Calculated properties

tetragonal MgAu₄Sb₂ (space group P4₂/mnm, no. 136) | GGA-PBEsol | cell volume 298.7 Å³ | number of atoms in the cell 14 | volume per atom 21.33 Å³
SrLaF5 (space group C2/c) | HISS+SOC | unit cell volume (28 atoms) 426.0 Å³
Cs2Sn2Cl3I3 (space group Pmmm) | GGA-PBE | unit cell volume (10 atoms) 431.3 Å³
La3Pt2Ag2Ge4 (space group Immm) | r²SCAN | unit cell volume 486.4 Å³ | number of atoms in the cell 22
rhombohedral NbCr₂C₂ (space group R3̄m, no. 166) | r²SCAN | cell volume V (hexagonal axes, Z = 3) 157.4 Å³
Bi2O2Se (space group I4/mmm) | PET-MAD-S 1.6 (machine-learned potential) | volume of the conventional unit cell 185.7 Å³ | number of atoms in the cell 10
Co3PtN (space group Pm-3m) | r²SCAN | cell volume 54.45 Å³ | number of atoms in the cell 5
CsCl-type LiAg (space group Pm-3m) | GGA-PBE | unit cell volume 32.18 Å³ | number of atoms in the cell 2
trigonal CsAl(SeO₄)₂ (space group P3̄, no. 147) | r²SCAN | conventional cell volume (Z = 1) 191.6 Å³
cubic Rh₇Sb (space group Fm3̄m, no. 225) | r²SCAN | cell volume 460.8 Å³ | number of atoms in the cell 32 | volume per atom 14.40 Å³
monoclinic ScClI₂ (space group Cm, no. 8) | rVV10 | cell volume V 320.9 Å³ | number of formula units Z 2
rhombohedral Ag₂TaSbO₆ (space group R3̄, no. 148) | SevenNet-l3i5 (machine-learned potential) | volume of the conventional unit cell (hexagonal axes) 369.6 Å³ | number of formula units Z 3 | volume per atom 12.32 Å³
α-CsPbI3 (space group Pm-3m) | GGA-PBE | volume of the conventional unit cell (Z = 1) 263.8 Å³ | volume per atom 52.77 Å³
cinnabar-phase HgSe (space group P3₁21, no. 152) | PET-OMAD-S (machine-learned potential) | conventional cell volume (Z = 3) 137.4 Å³ | volume per atom 22.91 Å³
trigonal BaSr₂S₃ (space group P3̄m1, no. 164) | r²SCAN | unit cell volume 176.4 Å³ | number of atoms in the cell 6 | volume per atom 29.40 Å³
tetragonal Mg₂CdHgTe₄ (space group I4̄, no. 82) | PBEsol+D3 | unit cell volume 531.8 Å³ | number of formula units Z 2